Computed values

| formula | space group | functional | remark | result |
|---|---|---|---|---|
| CeTiO2S | P4/mmm | MACE-MPA-0 (machine-learned potential) | - | conventional cell volume 73.82 Å³; number of formula units Z 1 |
| VZn3Ga3 | R-3m | DFT-PBEsol | - | unit cell volume (hexagonal axes, 21 atoms) 322.2 Å³ |
| InGaAl2O6 | R3 | DFT-PBE | - | volume of the unit cell (hexagonal axes) 303.3 Å³; number of formula units Z 3 |
| HfZr3Pd2 | P4mm | DFT-r2SCAN | - | unit cell volume 118.9 Å³; number of formula units Z 1 |
| RuCuAl4 | P3m1 | MS-B86bl | - | unit cell volume (6 atoms) 89.34 Å³; volume per atom 14.89 Å³ |
| body-centered cubic aluminium | - | DFT-r2SCAN | - | volume of the conventional unit cell (2 atoms) 32.42 Å³ |
| cubic perovskite BaSiO3 | Pm-3m | DFT-PBEsol | - | volume of the conventional unit cell 53.88 Å³; number of formula units Z 1; volume per atom 10.78 Å³ |
| FeCuAs2O6 | R3 | DFT-PBEsol | - | conventional cell volume (hexagonal axes, 30 atoms) 348.1 Å³ |
| RaPtCl6 | R-3m | r²SCANh | - | unit cell volume (hexagonal axes, Z = 3) 639.1 Å³ |
| Ni3PtSi4 | P2_1/m | DFT-r2SCAN | - | conventional cell volume 203.5 Å³; number of atoms in the cell 16 |
| RbTlTe2 | I4/mcm | DFT-r2SCAN | - | unit cell volume (Z = 4) 608.6 Å³ |
| YbIn3 | Pm-3m | vdW-DF-cx | - | unit cell volume 95.20 Å³; number of formula units Z 1 |
| Ba2SnTiO6 | Pmm2 | rigid-ion Morse (force field) | doubtful | unit cell volume 134.4 Å³; number of formula units Z 1; volume per atom 13.44 Å³ |
| PtGe2SSe2 | P3m1 | optB88-vdW | - | unit cell volume 253.0 Å³; number of formula units Z 2 |
| IrRhPd2 | C2/m | PET-OMAD-S (machine-learned potential) | - | cell volume V (Z = 2) 112.7 Å³ |
| Ti3Mo2Al | P4/mmm | r²SCAN+SOC | - | unit cell volume (6 atoms) 95.97 Å³ |
| BaB2S4 | I422 | r²SCAN+rVV10 | - | conventional cell volume 296.1 Å³; number of formula units Z 2 |
| Zr5Co | Cmmm | DFT-r2SCAN | - | conventional cell volume (Z = 2) 250.1 Å³ |
| Mg3CdSSeTe2 | Cm | DFT (LDA) | - | cell volume V 457.6 Å³; number of atoms in the cell 16 |
| NiAu3As8 | R-3 | DFT-r2SCAN | - | unit cell volume (hexagonal axes, Z = 3) 687.2 Å³ |
| ScPtCd | P-62m | DFT-r2SCAN | - | unit-cell volume (Z = 3) 173.3 Å³; volume per atom 19.26 Å³ |
| Ca3YSb3 | C2 | r²SCAN+rVV10 | - | volume of the unit cell 822.4 Å³; number of atoms in the cell 28 |
| K2Si5S11 | P1 | r²SCAN+rVV10 | - | volume of the conventional unit cell 442.6 Å³; number of atoms in the cell 18 |
| InI | Fm-3m | SCAN | - | volume of the unit cell 337.3 Å³; number of atoms in the cell 8; volume per atom 42.16 Å³ |